Calculated properties

| crystal | space group | system | method | heat of formation [eV per atom] |
|---|---|---|---|---|
| Pb$_{2}$CdSnSe$_{2}$S$_{2}$ | Pm, monoclinic | 1 + 1 superlattice | r2SCAN | -0.59 |
| KCdPO$_{4}$ | I$\bar{4}$, tetragonal | - | PBEsol | -2.03 |